First-principles data

With PET-OMAD-S (machine-learned potential), we obtain for Sc4In2GaN7 (I4mm, no. 107) a volume of the conventional unit cell (28 atoms) of 318.6 Å³ and a volume per atom of 11.38 Å³.

With DFT-PBEsol, we obtain for BaRhCuSn2 (F222, no. 22) (remark: doubtful: it relaxed to a cell whose proportions differ from the given one's by over 8%) a volume of the conventional unit cell of 472.1 Å³ and a number of atoms in the cell of 20.

Calculations on AgCu3Al3 (I4mm) with r²SCAN+SOC yield a volume of the conventional unit cell (14 atoms) of 191.9 Å³ and a volume per atom of 13.70 Å³.

Calculations on BiAsO4 (I4_1/amd, no. 141) with hybrid DFT (HSE06) yield a volume of the conventional unit cell (Z = 4) of 341.5 Å³.

With DFT (r2SCAN), we obtain for AgSrTeF (P4/nmm, no. 129) a volume of the conventional unit cell (Z = 2) of 182.0 Å³.

Calculations on GeSb2S4 (I-4m2, no. 119) with DFT-PBE yield a volume of the conventional unit cell of 329.8 Å³, a number of formula units Z of 2 and a volume per atom of 23.56 Å³.

With DFT (LDA), we obtain for Sc2Rh4ZnAgB (I4mm, no. 107) a volume of the conventional unit cell of 249.4 Å³ and a number of formula units Z of 2.

With hybrid DFT (HSE06), we obtain for Li3Lu3ZnAg2 (P-6, no. 174) a volume of the conventional unit cell of 192.7 Å³ and a number of atoms in the cell of 9.

Calculations on In2AlP3 (P3m1, no. 156) with GFN1-xTB (tight binding) yield a volume of the conventional unit cell of 296.0 Å³, a number of atoms in the cell of 12 and a volume per atom of 24.67 Å³.

With DFT (r2SCAN), we obtain for LiCd2InTe2Se2 (Fmm2, no. 42) a volume of the conventional unit cell (Z = 4) of 984.4 Å³.

Calculations on InGaAl6Sb8 (Cm) with DFT (r2SCAN) yield a volume of the conventional unit cell (32 atoms) of 964.1 Å³ and a volume per atom of 30.13 Å³.

Calculations on C2H12Cl6N6Sn (C2/c, no. 15) with r²SCAN+rVV10 yield a volume of the conventional unit cell of 1440 Å³, a number of formula units Z of 4 and a volume per atom of 13.33 Å³.

Calculations on Pt3Mg2Cu (P-3m1, no. 164) with MACE-MPA-0 (machine-learned potential) yield a volume of the conventional unit cell of 92.82 Å³ and a number of atoms in the cell of 6.

Calculations on KTiO2 (R-3m) with DFT-PBEsol yield a volume of the conventional unit cell (hexagonal axes, Z = 3) of 144.2 Å³ and a volume per atom of 12.02 Å³.

With DFT (r2SCAN), we obtain for NiB (Cmcm) a volume of the conventional unit cell (Z = 4) of 63.19 Å³ and a volume per atom of 7.898 Å³.

With hybrid DFT (HSE06), we obtain for CsYHgSe3 (Cmcm, no. 63) a volume of the conventional unit cell of 773.3 Å³ and a number of formula units Z of 4.

With DFT (r2SCAN), we obtain for InAl2GaO6 (R3, no. 146) a volume of the conventional unit cell (hexagonal axes) of 292.7 Å³ and a number of formula units Z of 3.

With DFT-PBE, we obtain for NiAgCu2 (P4/mmm, no. 123) a volume of the conventional unit cell of 52.48 Å³ and a number of formula units Z of 1.

With r²SCAN-L, we obtain for Pt3Rh (Cmmm, no. 65) a volume of the conventional unit cell (Z = 2) of 122.3 Å³.

Calculations on La7Rh5 (C2/m, no. 12) with DFT (r2SCAN) yield a volume of the conventional unit cell of 664.8 Å³ and a number of atoms in the cell of 24.

Calculations on RbLi2BiBr3Cl3 (P1, no. 1) with DFT-PBEsol yield a volume of the conventional unit cell of 313.6 Å³ and a number of formula units Z of 1.

Calculations on MgHf5 (P-62m, no. 189) with DFT (r2SCAN) yield a volume of the conventional unit cell (Z = 1) of 132.5 Å³ and a volume per atom of 22.08 Å³.

Calculations on Si3GeSn2 (P3m1, no. 156) with MACE-MPA-0 (machine-learned potential) yield a volume of the conventional unit cell of 153.7 Å³ and a number of atoms in the cell of 6.

With r²SCAN+rVV10, we obtain for Be3Bi2P4 (Pna2_1, no. 33) a volume of the conventional unit cell (Z = 4) of 715.7 Å³.